{"formula": "Cu2HgGeTe3S", "sg": "Cm", "xc": "r2SCAN+rVV10", "total spin moment [μB per formula unit]": 0.00}
{"formula": "Sc2CuSi2", "sg": "P4/mbm", "xc": "r²SCAN", "total magnetic moment [μB/formula unit]": 0.00}
{"formula": "1T-MnTe2", "xc": "HSE", "total spin moment [μB per formula unit]": 3.14}
{"formula": "ScZrMnNi3", "sg": "R3m", "xc": "r²SCAN", "magnetic moment per formula unit [μB]": 3.04}
{"formula": "Ca2MnSbO6", "sg": "P2_1/m", "xc": "r2SCAN+U", "net magnetic moment [μB per formula unit]": 0.00}
{"formula": "KIO2F2", "sg": "Pca21", "xc": "r²SCAN", "magnetic moment [μB per formula unit]": 0.00}
{"formula": "MgAu8", "sg": "P-62m", "xc": "r²SCAN", "magnetic moment [μB per formula unit]": 0.00}
{"formula": "AgCoP", "sg": "F-43m", "xc": "HSE12s", "remark": "another spin order may be lower", "total magnetic moment [μB per formula unit]": 2.18}